Simulation summary

[DFT-LDA] monoclinic C₄H₄FN₃O [P2₁/c]: effective mass of electrons = 3.28 m_0
[r2SCAN+rVV10] BaBi4O6Cl2 [I4/mmm]: bulk modulus B0 = 54 GPa
[r²SCAN] rock-salt protactinium monocarbide: DOS at EF with SOC = 0.81 per eV per atom
[r²SCAN] orthorhombic Fe₂Rh₃Si [Cmmm]: E_f = -0.45 eV/atom
[r2SCAN+SOC] Pt4Cd3Al [I4/mmm], on the lattice of Pt4Zn3Al: DOS near EF (about ±0.2 eV) = 0.201 states/eV per atom
[DFT-LDA] tetragonal Al₈Ni₃Rh₃Ru₂ [P4mm] (remark: doubtful: it includes the strain energy of another functional's geometry): total energy minus that of the P4/mmm configuration in which 50% of pairs are unlike = -8.294 meV per atom
[r²SCAN] tetragonal Pt₄Sb₃SnSr₂ [P4̄m2]: Sr 4d PDOS at EF (states/eV/Sr atom) = 0.39, Pt 5d PDOS at EF (states/eV/Pt atom) = 0.35, Sn 5s PDOS at EF (states/eV/Sn atom) = 0.13, Sn 5p PDOS at EF (states/eV/Sn atom) = 0.33, Sb 5s PDOS at EF (states/eV/Sb atom) = 0.063, Sb 5p PDOS at EF (states/eV/Sb atom) = 0.46
[r²SCAN] cubic AlTiVW [F4̄3m]: bulk modulus B0 = 168 GPa
[WC] rhombohedral Cl₆CsI [R3̄], (0001) plane strained biaxially by -4.5%: lowest photon energy hν with α ≥ 10 μm⁻¹ = 2.627 eV, reflectance at 589 nm = 20.33 %, RI at 589 nm = 2.642, extinction coefficient at 589 nm = 0.000, RI at 193 nm = 1.297, extinction coefficient at 193 nm = 0.004
[r²SCAN] monoclinic Al₈Au₃Ca₃ [C2/m]: avg. Bader charge (Ca) = 1.34 e, avg. Bader charge (Au) = -2.87 e, avg. Bader charge (Al) = 0.57 e
[r²SCAN] hexagonal AuGa₃Ge₂Sr₃ [P6̄2m]: elastic stiffness constant C11 = 80.7 GPa, elastic stiffness constant C12 = 38.7 GPa, elastic stiffness constant C13 = 32.4 GPa, elastic stiffness constant C33 = 117 GPa, elastic stiffness constant C44 = 46.8 GPa
[r²SCAN] InGa3P2Sb2 [P3m1], -1.5% biaxial strain in the (0001) plane: computed electronic band gap = 0.00 eV
[r²SCAN] tetragonal AuMg₅Zn₂ [I4/mcm]: absorptive part ε2 of the interband dielectric function averaged from 800 to 2500 nm = 88
[r2SCAN+rVV10 with HSE06 band edges] orthorhombic HfS₃Sn [Pnma], S_Sn center, at the allowed chemical potentials that minimize its formation energy (remark: further charges may be stable): formation energy ΔEf with the Fermi level at the center of the bandgap = 2.18 eV
[r²SCAN] tetragonal Fe₂Ge₂U [I4/mmm]: shortest Fe–Ge bond length = 2.44 Å, shortest U–Ge bond length = 3.11 Å
[r2SCAN+rVV10] tetragonal CdHgS₂ [P4̄m2], at 300 kelvin: lattice contribution to the thermal conductivity along a within one grain of size 100 nm = 1.1 W/(m K), b-axis κph within one 100 nm crystallite = 1.1 W/(m K), lattice thermal conductivity along the c axis within a single 100 nm grain = 0.62 W/(m K)